DFT results

formula  space group  system  method  result
AuNa₅Cl₄  C2/m, monoclinic  -  DFT (PBEsol)  V/N 23 Å³ per atom
Ga4NP2As  I-42m  +5.4% shear strain between [110] and [001]  hybrid DFT (HSE06)  lowest zone-center optical phonon frequency (negative if imaginary) 106.8 1/cm
Al₃PtPd  P3m1, trigonal  -  DFT (r2SCAN)  4d orbital population per Pd atom (occupied states) 9.3; palladium 4d band centre (filled states only, Fermi level at zero) -4.25 eV; 5d orbital population per Pt atom (occupied states) 9.0; platinum 5d band centre (filled states only, Fermi level at zero) -4.57 eV; 3p orbital population per Al atom (occupied states) 2.1; aluminum 3p band centre (filled states only, Fermi level at zero) -4.03 eV
Pt5SiAs  P4/mmm  -  DFT (r2SCAN)  Re ε_r at 633 nm wavelength 1.1; dielectric loss factor ε″ at 633 nm wavelength 36
NdCsS₂  P6₃/mmc, hexagonal  -  PBEsol+U  magnetization M 0.8 μ_B/atom
Ga₅Mg  Cmmm, orthorhombic  -  DFT (r2SCAN)  ρλ along the worst axis 8.81 ×10⁻¹⁶ Ω m²
Nb₅B₆  Cmmm, orthorhombic  -  DFT (r2SCAN)  unscreened free-carrier plasma energy ħω_p 5.05 eV; unscreened plasma energy (minimum over polarisation directions) 4.78 eV; first (lowest) plasmon energy 22.95 eV; solar absorptivity of the opaque material 41 %; light transmittance τ_v of a 10 nm layer 24 %; spectral width of the hyperbolic regime 0.00 eV
HgCu₂GeSSe₃  Cm, monoclinic  point defect Pt_Cu, 1 out of 8  GAM  computed E_gap (HOMO-LUMO) 0.000 eV
MgHf3N4  Pm-3m  -  DFT (r2SCAN)  mean onsite force constant of the magnesium atoms 145 N/m; mean onsite force constant of the hafnium atoms 260 N/m; mean onsite force constant of the nitrogen atoms 220 N/m
AgNaCsCl₃  P2₁/m, monoclinic  -  hybrid DFT (HSE06)  computed E_g (direct) 4.16 eV; computed E_g^SOC 4.12 eV
Al₂CS  I4̄2d, tetragonal  point defect Sᵢ, at the allowed chemical potentials that minimize its formation energy  r2SCAN with HSE06 band edges  energy of formation for net charge -2 with the electron chemical potential at the VBM 11.04 eV
HfInCuSe₄  Imma, orthorhombic  -  DFT (r2SCAN)  hole eff. mass (a direction) 0.29 m₀; m_h* (∥ c) 0.80 m₀; effective mass of holes in the b direction 1.4 m₀